{"formula": "Y2Pd4AuGe3", "sg": "P-4m2", "xc": "r²SCAN", "4s orbital population per Ge atom (occupied states)": 1.4, "occupied Ge 4s band center relative to the Fermi level [eV]": -9.08, "4p orbital population per Ge atom (occupied states)": 3.0, "occupied Ge 4p band center relative to the Fermi level [eV]": -3.47}
{"formula": "MgTi6Pd12", "sg": "R-3", "xc": "r²SCAN", "3d orbital population per Ti atom (occupied states)": 2.7, "occupied Ti 3d band center relative to the Fermi level [eV]": -2.18, "4d orbital population per Pd atom (occupied states)": 9.3, "occupied Pd 4d band center relative to the Fermi level [eV]": -3.59}
{"formula": "K3LaAc2S6", "sg": "C2/m", "xc": "r²SCAN+rVV10", "3p orbital population per K atom (occupied states)": 6.0, "centroid of the occupied K 3p PDOS (E_VBM = 0) [eV]": -12.31, "5d orbital population per La atom (occupied states)": 1.7, "4f orbital population per La atom (occupied states)": 0.2, "centroid of the occupied La 4f PDOS (E_VBM = 0) [eV]": -0.44, "6d orbital population per Ac atom (occupied states)": 1.8}
{"formula": "La4ScIn3", "sg": "I4/mmm", "xc": "r²SCAN", "5s orbital population per In atom (occupied states)": 1.2, "occupied In 5s band center relative to the Fermi level [eV]": -5.29, "5p orbital population per In atom (occupied states)": 2.1, "occupied In 5p band center relative to the Fermi level [eV]": -1.44}
{"formula": "Rb3OF", "sg": "C2/c", "xc": "r²SCAN+rVV10", "4p orbital population per Rb atom (occupied states)": 6.0, "centroid of the occupied Rb 4p PDOS (E_VBM = 0) [eV]": -10.99, "2p orbital population per O atom (occupied states)": 5.4, "centroid of the occupied O 2p PDOS (E_VBM = 0) [eV]": -0.23, "2p orbital population per F atom (occupied states)": 5.8, "centroid of the occupied F 2p PDOS (E_VBM = 0) [eV]": -4.06}
{"formula": "LaRh3Bi2", "sg": "P21/m", "xc": "r²SCAN", "6s orbital population per Bi atom (occupied states)": 1.7, "occupied Bi 6s band center relative to the Fermi level [eV]": -11.44, "6p orbital population per Bi atom (occupied states)": 3.2, "occupied Bi 6p band center relative to the Fermi level [eV]": -3.51}
{"formula": "NbVCAs", "sg": "P-3m1", "xc": "r²SCAN", "4s orbital population per As atom (occupied states)": 1.6, "occupied As 4s band center relative to the Fermi level [eV]": -11.93, "4p orbital population per As atom (occupied states)": 3.6, "occupied As 4p band center relative to the Fermi level [eV]": -4.10}
{"formula": "Ca2Pd4AlGe3", "sg": "P-4m2", "xc": "r²SCAN", "4d orbital population per Pd atom (occupied states)": 9.3, "occupied Pd 4d band center relative to the Fermi level [eV]": -3.71, "3p orbital population per Al atom (occupied states)": 2.2, "occupied Al 3p band center relative to the Fermi level [eV]": -3.22, "4s orbital population per Ge atom (occupied states)": 1.5, "occupied Ge 4s band center relative to the Fermi level [eV]": -8.91}